First-principles data

Calculations on WCuSi2 (C2/m, monoclinic) with DFT-r2SCAN yield a cell volume V of 313.2 Å³ and a number of formula units Z of 6.